| Compound | Symmetry | Functional | Remark | Result |
|---|---|---|---|---|
| trigonal Ga3AsSb2 | P3m1, No. 156 | HSE06 | - | cell volume (6 atoms) 161.6 Å³ |
| Fe2PtNi | Pmmm | PET-OMat-S (machine-learned potential) | - | cell volume (Z = 1) 50.66 Å³ |
| Mg3Mn2HgTe6 | P3m1 | LDA+U | not the ground state | cell volume (12 atoms) 388.0 Å³ |
| tetragonal Ir2MnHf3 | P4/mmm, No. 123 | r2SCAN | - | cell volume (Z = 1) 100.6 Å³; volume per atom 16.77 Å³ |
| wurtzite MgTe | P6_3mc, No. 186 | r2SCAN+D3(BJ) | - | cell volume (Z = 2) 132.5 Å³ |
| orthorhombic PtRh3Y3LaSbTe3 | Amm2, No. 38 | r2SCAN | - | cell volume 574.1 Å³; number of atoms in the cell 24 |
| hexagonal Al3PtSc3Si2 | P-62m, No. 189 | r2SCAN | - | cell volume (9 atoms) 153.8 Å³ |
| Na2BiInTe4 | P2/m | HSE06 | - | cell volume (8 atoms) 252.5 Å³ |